DFT results

Compound  Symmetry  Case  Theory  Remark  Result  observed
Cu3Au-type NbIr3  -  at 300 kelvin  r2SCAN meta-GGA  metallic, and in good metals electrons carry most of the heat; the lattice part leaves out scattering by electrons, so may be too high  electronic thermal conductivity by Wiedemann Franz at 300 K 94 W/(m K); lattice thermal conductivity 31 W/(m K); isotopically pure lattice thermal conductivity 32 W/(m K); lattice thermal conductivity in 100 nm grains 20 W/(m K); lattice thermal diffusivity 12 mm²/s; isochoric heat capacity 2.66 MJ/(m³ K); heat capacity weighted anharmonic linewidth percent of frequency 0.25  -
Zr2CuGe4  Cmcm  -  r2SCAN meta-GGA  metallic, and in good metals electrons carry most of the heat  electronic thermal conductivity by Wiedemann Franz at 300 K 26 W/(m K); bulk over shear modulus 1.51; longitudinal sound speed 5.58 km/s; transverse sound speed 3.31 km/s; mean sound speed 3.67 km/s; Debye temperature 423 K; minimum lattice thermal conductivity 1.0 W/(m K)  -
YSi3  I4/mmm  at 300 kelvin  r2SCAN meta-GGA  metallic, and in good metals electrons carry most of the heat; the lattice part leaves out scattering by electrons, so may be too high  electronic thermal conductivity by Wiedemann Franz at 300 K 19 W/(m K); lattice thermal conductivity (a) 3.2 W/(m K); lattice thermal conductivity (b) 3.2 W/(m K); lattice thermal conductivity (c) 3.6 W/(m K)  -
SrMgAg2In2  P-3m1  -  r2SCAN meta-GGA  metallic, and in good metals electrons carry most of the heat  electronic thermal conductivity by Wiedemann Franz at 300 K 44 W/(m K); bulk over shear modulus 2.11; longitudinal sound speed 3.61 km/s; transverse sound speed 1.94 km/s; mean sound speed 2.17 km/s; Debye temperature 221 K; minimum lattice thermal conductivity 0.49 W/(m K)  -
Zr2Al  I4/mcm  -  r2SCAN meta-GGA  metallic, and in good metals electrons carry most of the heat  electronic thermal conductivity by Wiedemann Franz at 300 K 17 W/(m K); bulk over shear modulus 2.20; longitudinal sound speed 5.51 km/s; transverse sound speed 2.93 km/s; mean sound speed 3.28 km/s; Debye temperature 354 K; minimum lattice thermal conductivity 0.83 W/(m K)  -
TiCu3Zn4  P4/mmm  -  r2SCAN meta-GGA  metallic, and in good metals electrons carry most of the heat  electronic thermal conductivity by Wiedemann Franz at 300 K (PBEsol) 33 W/(m K); bulk over shear modulus 2.40; longitudinal sound speed 4.95 km/s; transverse sound speed 2.56 km/s; mean sound speed 2.87 km/s; Debye temperature 361 K; minimum lattice thermal conductivity 1.0 W/(m K)  -
HfMoB2  Amm2  -  r2SCAN meta-GGA  metallic, and in good metals electrons carry most of the heat  electronic thermal conductivity by Wiedemann Franz at 300 K 45 W/(m K); bulk over shear modulus 1.28; longitudinal sound speed 6.96 km/s; transverse sound speed 4.30 km/s; mean sound speed 4.75 km/s; Debye temperature 628 K; minimum lattice thermal conductivity 1.7 W/(m K)  -
SrHg3  P63/mmc  -  r2SCAN meta-GGA  metallic, and in good metals electrons carry most of the heat  electronic thermal conductivity by Wiedemann Franz at 300 K 18 W/(m K); bulk over shear modulus 4.11; longitudinal sound speed 2.15 km/s; transverse sound speed 0.92 km/s; mean sound speed 1.04 km/s; Debye temperature 103 K; minimum lattice thermal conductivity 0.25 W/(m K)  -
TbPtIn  P-62m  -  r2SCAN meta-GGA  metallic, and in good metals electrons carry most of the heat  electronic thermal conductivity by Wiedemann Franz at 300 K 15 W/(m K); bulk over shear modulus 3.19; longitudinal sound speed 3.62 km/s; transverse sound speed 1.70 km/s; mean sound speed 1.92 km/s; Debye temperature 204 K; minimum lattice thermal conductivity 0.50 W/(m K)  -
Cr3Si-type Nb3Si  -  -  r2SCAN meta-GGA  metallic, and in good metals electrons carry most of the heat  electronic thermal conductivity by Wiedemann Franz at 300 K 6.5 W/(m K); bulk over shear modulus 2.40; longitudinal sound speed 6.12 km/s; transverse sound speed 3.17 km/s; mean sound speed 3.55 km/s; Debye temperature 414 K; minimum lattice thermal conductivity 1.1 W/(m K)  Debye temperature = 310 K (A15)
scandium digermanide  Cmcm  -  r2SCAN meta-GGA  metallic, and in good metals electrons carry most of the heat  electronic thermal conductivity by Wiedemann Franz at 300 K 38 W/(m K); bulk over shear modulus 1.43; longitudinal sound speed 5.38 km/s; transverse sound speed 3.24 km/s; mean sound speed 3.58 km/s; Debye temperature 404 K; minimum lattice thermal conductivity 0.95 W/(m K)  -
LaScSi3  Cmcm  -  r2SCAN meta-GGA  metallic, and in good metals electrons carry most of the heat  electronic thermal conductivity by Wiedemann Franz at 300 K 19 W/(m K); bulk over shear modulus 1.71; longitudinal sound speed 6.17 km/s; transverse sound speed 3.54 km/s; mean sound speed 3.93 km/s; Debye temperature 429 K; minimum lattice thermal conductivity 0.99 W/(m K)  -
Ca3MgAg2  P4/mmm  -  r2SCAN meta-GGA  metallic, and in good metals electrons carry most of the heat  electronic thermal conductivity by Wiedemann Franz at 300 K (PBEsol) 53 W/(m K); bulk over shear modulus 2.34; longitudinal sound speed 3.78 km/s; transverse sound speed 1.97 km/s; mean sound speed 2.21 km/s; Debye temperature 219 K; minimum lattice thermal conductivity 0.48 W/(m K)  -
ScSn  Cmcm  -  r2SCAN meta-GGA  metallic, and in good metals electrons carry most of the heat  electronic thermal conductivity by Wiedemann Franz at 300 K 28 W/(m K); bulk over shear modulus 2.30; longitudinal sound speed 4.57 km/s; transverse sound speed 2.40 km/s; mean sound speed 2.68 km/s; Debye temperature 278 K; minimum lattice thermal conductivity 0.63 W/(m K)  -
DyPtSi  Pnma  -  r2SCAN meta-GGA  metallic, and in good metals electrons carry most of the heat  electronic thermal conductivity by Wiedemann Franz at 300 K 21 W/(m K); bulk over shear modulus 2.07; longitudinal sound speed 4.50 km/s; transverse sound speed 2.44 km/s; mean sound speed 2.72 km/s; Debye temperature 306 K; minimum lattice thermal conductivity 0.75 W/(m K)  -
HfNbRh6  P4/mmm  -  r2SCAN meta-GGA  metallic, and in good metals electrons carry most of the heat  electronic thermal conductivity by Wiedemann Franz at 300 K 78 W/(m K); bulk over shear modulus 1.76; longitudinal sound speed 6.00 km/s; transverse sound speed 3.41 km/s; mean sound speed 3.79 km/s; Debye temperature 461 K; minimum lattice thermal conductivity 1.2 W/(m K)  -
Zr3NiRhPdAl3  P-6  -  r2SCAN meta-GGA  metallic, and in good metals electrons carry most of the heat  electronic thermal conductivity by Wiedemann Franz at 300 K 17 W/(m K); bulk over shear modulus 2.34; longitudinal sound speed 5.90 km/s; transverse sound speed 3.08 km/s; mean sound speed 3.44 km/s; Debye temperature 399 K; minimum lattice thermal conductivity 1.0 W/(m K)  -
Zr4O  Pm-3m  -  r2SCAN meta-GGA  metallic, and in good metals electrons carry most of the heat  electronic thermal conductivity by Wiedemann Franz at 300 K 36 W/(m K); bulk over shear modulus 1.94; longitudinal sound speed 5.73 km/s; transverse sound speed 3.17 km/s; mean sound speed 3.53 km/s; Debye temperature 395 K; minimum lattice thermal conductivity 0.95 W/(m K)  -
Y3Se2S2  C2/m  -  r2SCAN+rVV10  metallic, and in good metals electrons carry most of the heat  electronic thermal conductivity by Wiedemann Franz at 300 K (PBEsol) 21 W/(m K); bulk over shear modulus 1.56; longitudinal sound speed 4.90 km/s; transverse sound speed 2.88 km/s; mean sound speed 3.19 km/s; Debye temperature 324 K; minimum lattice thermal conductivity 0.69 W/(m K)  -
D019 Fe3Sn  -  at 300 kelvin  r2SCAN meta-GGA  metallic, and in good metals electrons carry most of the heat; the lattice part leaves out scattering by electrons, so may be too high  electronic thermal conductivity by Wiedemann Franz at 300 K (PBEsol) 35 W/(m K); lattice thermal conductivity (a) 2.0 W/(m K); lattice thermal conductivity (b) 2.0 W/(m K); lattice thermal conductivity (c) 3.2 W/(m K)  -
YRh4Ge6  I-42m  -  r2SCAN meta-GGA  metallic, and in good metals electrons carry most of the heat  electronic thermal conductivity by Wiedemann Franz at 300 K 11 W/(m K); bulk over shear modulus 2.32; longitudinal sound speed 5.35 km/s; transverse sound speed 2.80 km/s; mean sound speed 3.13 km/s; Debye temperature 359 K; minimum lattice thermal conductivity 0.91 W/(m K)  -
Rh2MnSb  I4/mmm  -  r2SCAN meta-GGA  metallic, and in good metals electrons carry most of the heat  electronic thermal conductivity by Wiedemann Franz at 300 K (PBEsol) 52 W/(m K); bulk over shear modulus 2.45; longitudinal sound speed 5.22 km/s; transverse sound speed 2.68 km/s; mean sound speed 3.01 km/s; Debye temperature 360 K; minimum lattice thermal conductivity 0.96 W/(m K)  -
WMo5  Cmmm  -  r2SCAN meta-GGA  metallic, and in good metals electrons carry most of the heat  electronic thermal conductivity by Wiedemann Franz at 300 K 120 W/(m K); bulk over shear modulus 2.11; longitudinal sound speed 6.26 km/s; transverse sound speed 3.37 km/s; mean sound speed 3.76 km/s; Debye temperature 448 K; minimum lattice thermal conductivity 1.2 W/(m K)  -
CuGa3  Immm  -  r2SCAN meta-GGA  metallic, and in good metals electrons carry most of the heat  electronic thermal conductivity by Wiedemann Franz at 300 K 58 W/(m K); bulk over shear modulus 2.70; longitudinal sound speed 4.17 km/s; transverse sound speed 2.08 km/s; mean sound speed 2.33 km/s; Debye temperature 272 K; minimum lattice thermal conductivity 0.71 W/(m K)  -
RhIrZnGa  F-43m  -  r2SCAN meta-GGA  metallic, and in good metals electrons carry most of the heat  electronic thermal conductivity by Wiedemann Franz at 300 K 240 W/(m K); bulk over shear modulus 2.21; longitudinal sound speed 5.24 km/s; transverse sound speed 2.78 km/s; mean sound speed 3.11 km/s; Debye temperature 389 K; minimum lattice thermal conductivity 1.1 W/(m K)  -
Y4PtAg3  P4/mmm  -  r2SCAN meta-GGA  metallic, and in good metals electrons carry most of the heat  electronic thermal conductivity by Wiedemann Franz at 300 K 33 W/(m K); bulk over shear modulus 2.66; longitudinal sound speed 3.95 km/s; transverse sound speed 1.98 km/s; mean sound speed 2.22 km/s; Debye temperature 232 K; minimum lattice thermal conductivity 0.54 W/(m K)  -
Sc2Si  P4/nmm  -  r2SCAN meta-GGA  metallic, and in good metals electrons carry most of the heat  electronic thermal conductivity by Wiedemann Franz at 300 K 12 W/(m K); bulk over shear modulus 1.43; longitudinal sound speed 7.15 km/s; transverse sound speed 4.30 km/s; mean sound speed 4.76 km/s; Debye temperature 519 K; minimum lattice thermal conductivity 1.2 W/(m K)  -
La2RhIrB2N2  P-4m2  -  r2SCAN meta-GGA  metallic, and in good metals electrons carry most of the heat  electronic thermal conductivity by Wiedemann Franz at 300 K 38 W/(m K); bulk over shear modulus 2.37; longitudinal sound speed 5.60 km/s; transverse sound speed 2.91 km/s; mean sound speed 3.26 km/s; Debye temperature 401 K; minimum lattice thermal conductivity 1.1 W/(m K)  -
W2NiB2  Immm  -  r2SCAN meta-GGA  metallic, and in good metals electrons carry most of the heat  electronic thermal conductivity by Wiedemann Franz at 300 K 31 W/(m K); bulk over shear modulus 1.66; longitudinal sound speed 6.57 km/s; transverse sound speed 3.80 km/s; mean sound speed 4.21 km/s; Debye temperature 578 K; minimum lattice thermal conductivity 1.7 W/(m K)  -
HfTiCN  R3m  -  r2SCAN meta-GGA  metallic, and in good metals electrons carry most of the heat  electronic thermal conductivity by Wiedemann Franz at 300 K 50 W/(m K); bulk over shear modulus 1.35; longitudinal sound speed 7.41 km/s; transverse sound speed 4.52 km/s; mean sound speed 4.99 km/s; Debye temperature 669 K; minimum lattice thermal conductivity 1.9 W/(m K)  -
ScCuAg  I4mm  -  r2SCAN meta-GGA  metallic, and in good metals electrons carry most of the heat  electronic thermal conductivity by Wiedemann Franz at 300 K 67 W/(m K); bulk over shear modulus 2.43; longitudinal sound speed 4.76 km/s; transverse sound speed 2.45 km/s; mean sound speed 2.75 km/s; Debye temperature 320 K; minimum lattice thermal conductivity 0.82 W/(m K)  -
ScFe4Al8  I4/mmm  -  r2SCAN meta-GGA  metallic, and in good metals electrons carry most of the heat  electronic thermal conductivity by Wiedemann Franz at 300 K (PBEsol) 35 W/(m K); bulk over shear modulus 1.36; longitudinal sound speed 7.46 km/s; transverse sound speed 4.54 km/s; mean sound speed 5.02 km/s; Debye temperature 618 K; minimum lattice thermal conductivity 1.6 W/(m K)  -